Simulation summary

Na2CdCl4 (Cmmm) by r2SCAN+D4 => unit-cell volume 343.5 Å³, number of atoms in the cell 14
monoclinic ordered InSb0.25P0.75 (No. 8) by r²SCAN => unit-cell volume (16 atoms) 447.1 Å³, volume per atom 27.94 Å³
monoclinic Ba2ZnBiN (No. 11) by r2SCAN+rVV10 => unit-cell volume 321.8 Å³, number of formula units Z 2, volume per atom 32.18 Å³
rhombohedral RbGd3Cu2O6 (No. 166) by GGA-PBE => unit-cell volume (hexagonal axes, Z = 3) 609.8 Å³, volume per atom 16.94 Å³
monoclinic zirconium chloride (No. 15) by optB88-vdW => unit-cell volume (20 atoms) 535.6 Å³
rhombohedral SnB (No. 160) by HSE => unit-cell volume (hexagonal axes) 197.1 Å³, number of formula units Z 6, volume per atom 16.42 Å³
Nb2SnC MAX phase (P63/mmc) by r²SCAN => unit-cell volume 127.3 Å³, number of formula units Z 2, volume per atom 15.91 Å³
trigonal RbK2I3 (No. 164) by HSE => unit-cell volume (6 atoms) 285.5 Å³
Re2CoRu (Pmm2) by r²SCAN => unit-cell volume 53.40 Å³, number of formula units Z 1, volume per atom 13.35 Å³
β-LiAg (No. 221) by GGA-PBEsol => unit-cell volume (Z = 1) 30.00 Å³, volume per atom 15.00 Å³
tetragonal Na2InGaS4 (No. 82) by r2SCAN+D3(BJ) => unit-cell volume 383.0 Å³, number of formula units Z 2, volume per atom 23.94 Å³
tetragonal NbCo2Al3 (No. 123) by SevenNet-l3i5 (machine-learned potential) => unit-cell volume (6 atoms) 78.76 Å³
La2PtO4 (I4/mmm) by MACE-MPA-0 (machine-learned potential) => unit-cell volume 216.9 Å³, number of atoms in the cell 14
monoclinic Ag3Sc2InSe6 (No. 12) by HSE => unit-cell volume 653.4 Å³, number of atoms in the cell 24, volume per atom 27.23 Å³
1T-platinum(IV) selenide (No. 164) by DFT-LDA => unit-cell volume (Z = 1) 59.28 Å³, volume per atom 19.76 Å³
orthorhombic V3PtB4 (No. 47) by PET-OMat-S (machine-learned potential) => unit-cell volume (8 atoms) 75.94 Å³